α-GeTe (#160) by DFT (PBEsol) → Grüneisen parameter at 300 K 1.304, isobaric heat capacity C_p at T = 300 K 49.56 J/(mol K), entropy (298.15 K) 88.32 J/(mol K) [observed: heat capacity = 52.51 J/(mol K) (298 K), standard entropy = 89.2 J/(mol K) (298 K)]